DFT results

Mg₂Zn₅STe₆ (R3m, No. 160) by PBEsol -> cell volume V (hexagonal axes, 42 atoms) 1175 Å³
GaSc₃N₃As (P3m1, No. 156) by r2SCAN -> volume of the unit cell 129.1 Å³, number of atoms in the cell 8
NiRhGe (Pnma) by r2SCAN -> conventional cell volume (12 atoms) 153.5 Å³
Cs₂ClBr (P4/mmm, No. 123) by PBEsol -> unit cell volume 144.1 Å³, number of formula units Z 1, volume per atom 36.01 Å³
BaY₂S₂F₄ (I4mm, No. 107) by optB86b-vdW -> unit cell volume (Z = 2) 317.0 Å³
Sn₂O₃H₂ (R3̄, No. 148) by rev-vdW-DF2 -> cell volume V (hexagonal axes, 84 atoms) 1118 Å³, volume per atom 13.31 Å³
PrCu2Si2 (I4/mmm) by r2SCAN -> cell volume V 166.0 Å³, number of atoms in the cell 10
Ba₃Rh₂Sn₄ (C2/m, No. 12) by r2SCAN -> cell volume V 542.2 Å³, number of atoms in the cell 18
Bi₂InN₃ (P3̄m1, No. 164) by PET-OMat-S (machine-learned potential) -> unit cell volume (Z = 1) 93.93 Å³
DyZnGa (P-6m2) by r2SCAN -> unit cell volume (6 atoms) 118.4 Å³, volume per atom 19.73 Å³
YSi2 (Cmmm) by r2SCAN -> cell volume (6 atoms) 115.8 Å³, volume per atom 19.30 Å³
WMoO₆ (P4cc, No. 103) by PBEsol -> unit-cell volume 215.5 Å³, number of formula units Z 2, volume per atom 13.47 Å³